First-principles data

Cu$_{2}$PbNaCl$_{6}$ [P1] / r2SCAN+U+rVV10 / distance between the nearest copper and chlorine atoms 2.31 angstrom / distance between the nearest sodium and chlorine atoms 2.77 angstrom / distance between the nearest lead and chlorine atoms 2.89 angstrom